compound & space group & system & functional & remark & result \\
\hline
cubic lead polonide & Fm-3m & electrons in the conduction band & r2SCAN with spin–orbit coupling & The undoped crystal's own electrons and holes change the coefficient by 10 μV/K or more up to 10²⁰ per cm³ at 300 K, up to 10²⁰ at 600 K and up to 10²⁰ at 900 K, and the second set's often at heavier doping and lower temperature too. Those values, of which some even have their sign reversed, hang on the overlap, and on giving electrons and holes the same relaxation time. r2SCAN can close a real gap. HSE06 gives these bands no gap & thermoelectric power (TEP) at 600 K with doping of 1e+18 per cubic centimetre 50 uV/K; thermoelectric power (TEP) at 600 K with doping of 1e+19 per cubic centimetre 39 uV/K; thermoelectric power (TEP) at 600 K with doping of 1e+20 per cubic centimetre -61 uV/K; thermoelectric power (TEP) at 600 K with doping of 1e+21 per cubic centimetre -56 uV/K \\
rhombohedral Y$_3$AlO$_6$ & R-3 & electrons in the conduction band & HSE06 with spin–orbit coupling & - & thermoelectric power (TEP) at 600 K with doping of 1e+18 per cubic centimetre -762 uV/K; thermoelectric power (TEP) at 600 K with doping of 1e+19 per cubic centimetre -564 uV/K; thermoelectric power (TEP) at 600 K with doping of 1e+20 per cubic centimetre -366 uV/K; thermoelectric power (TEP) at 600 K with doping of 1e+21 per cubic centimetre -171 uV/K \\
orthorhombic La$_3$SbO$_7$ & Cmcm & electrons in the conduction band & HSE06 with spin–orbit coupling & - & thermoelectric power (TEP) at 600 K with doping of 1e+18 per cubic centimetre -519 uV/K; thermoelectric power (TEP) at 600 K with doping of 1e+19 per cubic centimetre -323 uV/K; thermoelectric power (TEP) at 600 K with doping of 1e+20 per cubic centimetre -144 uV/K; thermoelectric power (TEP) at 600 K with doping of 1e+21 per cubic centimetre -39 uV/K \\
HgAsP & P3m1 & electrons & HSE06 with spin–orbit coupling & - & thermoelectric power (TEP) at 600 K with doping of 1e+18 per cubic centimetre -478 uV/K; thermoelectric power (TEP) at 600 K with doping of 1e+19 per cubic centimetre -309 uV/K; thermoelectric power (TEP) at 600 K with doping of 1e+20 per cubic centimetre -139 uV/K; thermoelectric power (TEP) at 600 K with doping of 1e+21 per cubic centimetre -60 uV/K \\
CaSc2Te4 & P2/m & holes & r2SCAN with spin–orbit coupling & The undoped crystal's own electrons and holes change the coefficient by 10 μV/K or more up to 10¹⁸ per cm³ at 300 K, up to 10¹⁹ at 600 K and up to 10²⁰ at 900 K, and the second set's often at heavier doping and lower temperature too. Those values hang on the gap, and on giving electrons and holes the same relaxation time. r2SCAN usually makes a gap too narrow. HSE06 gives these bands a gap of 0.54 eV & thermoelectric power (TEP) at 600 K with doping of 1e+18 per cubic centimetre 59 uV/K; thermoelectric power (TEP) at 600 K with doping of 1e+19 per cubic centimetre 191 uV/K; thermoelectric power (TEP) at 600 K with doping of 1e+20 per cubic centimetre 117 uV/K \\
monoclinic Sn$_3$GeO$_5$ & P2$_1$ & electrons in the conduction band & r2SCAN with spin–orbit coupling & - & thermoelectric power (TEP) at 600 K with doping of 1e+18 per cubic centimetre -635 uV/K; thermoelectric power (TEP) at 600 K with doping of 1e+19 per cubic centimetre -438 uV/K; thermoelectric power (TEP) at 600 K with doping of 1e+20 per cubic centimetre -247 uV/K; thermoelectric power (TEP) at 600 K with doping of 1e+21 per cubic centimetre -100 uV/K \\
SrMgGe & Pnma & electrons & HSE06 with spin–orbit coupling & - & thermoelectric power (TEP) at 600 K with doping of 1e+18 per cubic centimetre -274 uV/K; thermoelectric power (TEP) at 600 K with doping of 1e+19 per cubic centimetre -345 uV/K; thermoelectric power (TEP) at 600 K with doping of 1e+20 per cubic centimetre -202 uV/K; thermoelectric power (TEP) at 600 K with doping of 1e+21 per cubic centimetre -103 uV/K \\
triclinic rhenium ditelluride & P-1 & hole transport & r2SCAN with spin–orbit coupling & The undoped crystal's own electrons and holes change the coefficient by 10 μV/K or more up to 10¹⁹ per cm³ at 600 K and up to 10²⁰ at 900 K, and the second set's often at heavier doping and lower temperature too. Those values hang on the gap, and on giving electrons and holes the same relaxation time. r2SCAN usually makes a gap too narrow. HSE06 gives these bands a gap of 0.81 eV & thermoelectric power (TEP) at 600 K with doping of 1e+18 per cubic centimetre 266 uV/K; thermoelectric power (TEP) at 600 K with doping of 1e+19 per cubic centimetre 417 uV/K; thermoelectric power (TEP) at 600 K with doping of 1e+20 per cubic centimetre 242 uV/K; thermoelectric power (TEP) at 600 K with doping of 1e+21 per cubic centimetre 69 uV/K \\